| formula | space group | theory | result |
|---|---|---|---|
| LiPdPtAl | F-43m | GGA-PBEsol | cell volume V 210.6 Å³; number of formula units Z 4; volume per atom 13.16 Å³ |
| tetragonal FeMoO4 | I41md, tetragonal | HSE | cell volume V (24 atoms) 259.4 Å³; volume per atom 10.81 Å³ |
| orthorhombic Na2AuCuO4 | Amm2, orthorhombic | GGA-PBEsol | cell volume V (Z = 2) 225.8 Å³; volume per atom 14.12 Å³ |
| Hf10ZrTiSn4Ge2 | Imm2 | SevenNet-0 (machine-learned potential) | cell volume V 765.3 Å³; number of atoms in the cell 36 |
| KErS2 | P63/mmc | PET-OMat-S (machine-learned potential) | cell volume V (Z = 2) 205.6 Å³; volume per atom 25.70 Å³ |
| cubic CuFe2O4 | Fd-3m, cubic | GGA-PBEsol | cell volume V 522.4 Å³; number of formula units Z 8; volume per atom 9.329 Å³ |
| monoclinic Y2HfGeO7 | Cm, monoclinic | r2SCAN+rVV10 | cell volume V (Z = 4) 538.9 Å³; volume per atom 12.25 Å³ |
| rhombohedral MgMnPd2 | R-3m, rhombohedral | HSE12s | cell volume V (hexagonal axes, Z = 3) 190.6 Å³ |